DFT results

formula, space group, functional, result
ordered Mg₀.₈Zn₀.₂Te, I-4m2, PET-OMat-S (machine-learned potential), conventional cell volume 670.5 Å³; number of atoms in the cell 20; volume per atom 33.53 Å³
Rb₂SnClI₅, I4mm, PBEsol, cell volume V (Z = 2) 727.5 Å³
YSc₃AlN₅, Cm, PET-OMAD-S (machine-learned potential), conventional cell volume 225.7 Å³; number of atoms in the cell 20
NdOsGeSi₂, I4mm, r2SCAN, volume of the conventional unit cell (Z = 2) 184.7 Å³
TaPt6Al, P4/mmm, r2SCAN, unit cell volume (Z = 1) 121.7 Å³
Ca₃NdNi₄, P-6m2, r2SCAN, cell volume (8 atoms) 197.7 Å³
ordered GaTe₀.₅S₀.₅, P3m1, rev-vdW-DF2, unit cell volume (4 atoms) 126.7 Å³; volume per atom 31.67 Å³
MgSn₂O₃, C2/m, rev-vdW-DF2, unit cell volume (24 atoms) 415.0 Å³; volume per atom 17.29 Å³
NbCu, P6₃/mmc, PBEsol, volume of the conventional unit cell (Z = 2) 63.85 Å³
BaThS₆, Pm-3, r2SCAN, volume of the unit cell 179.6 Å³; number of atoms in the cell 8
Y₂Pd₄Al₃, Cmce, r2SCAN, unit cell volume 643.7 Å³; number of atoms in the cell 36
Hf₂Pt₄InSn, P-3m1, r2SCAN, unit-cell volume 148.2 Å³; number of formula units Z 1; volume per atom 18.52 Å³